Calculated properties

r2SCAN+rVV10 run on Mg3WO6 (P21/c) finished: depth of the self-trapped electron's level = 1.65 eV, electron self-trapping energy = 0.63 eV, self-trapping energy of an electron on a metal or metalloid = 0.63 eV